DFT results

crystal	space group	theory	result
rhombohedral Cs5AuTe2	R-3m	GGA-PBE	unit cell volume (hexagonal axes, 48 atoms) 2954 Å³
trigonal Ba3Au2Zn2P4	P-3m1	r²SCAN	unit-cell volume 267.5 Å³; number of formula units Z 1
CsCl-type YCu	-	GGA-PBEsol	volume of the conventional unit cell 40.18 Å³; number of atoms in the cell 2; volume per atom 20.09 Å³
Zn2In2NbN5	Pna21	r²SCAN	cell volume V (40 atoms) 549.6 Å³
trigonal BaMg2I6	P-31m	r²SCAN	unit cell volume (9 atoms) 373.1 Å³
monoclinic KO3Cl	P21/m	RPBE	conventional cell volume 212.6 Å³; number of formula units Z 2
orthorhombic ordered ZnS0.8Se0.2	Imm2	r²SCAN	volume of the conventional unit cell 402.9 Å³; number of atoms in the cell 20
Ca6HfSe5S3	Fmm2	MACE-MPA-0 (machine-learned potential)	volume of the unit cell (Z = 4) 1599 Å³
triclinic Nb2Ni5Te6	P-1	r²SCAN	unit cell volume (26 atoms) 578.5 Å³
orthorhombic Na2TaNbO6	Amm2	GGA-PBEsol	volume of the unit cell 330.0 Å³; number of atoms in the cell 20
monoclinic LiAs (lithium monoarsenide)	P21/c	r²SCAN	unit-cell volume 289.4 Å³; number of formula units Z 8
NaCl-type barium polonide	-	r²SCAN	conventional cell volume (8 atoms) 373.5 Å³; volume per atom 46.69 Å³
Sr2TiPt4Ga3	P-4m2	SevenNet-l3i5 (machine-learned potential)	cell volume 202.9 Å³; number of atoms in the cell 10
orthorhombic CrCl2 (chromous chloride)	Pnnm	GGA-PBEsol	conventional cell volume 129.8 Å³; number of atoms in the cell 6
rhombohedral Fe7Pd	R-3m	EAM (force field)	cell volume (hexagonal axes) 288.7 Å³; number of formula units Z 3
tetragonal TaMoVCrC2	P4mm	LAK	unit cell volume (Z = 1) 70.64 Å³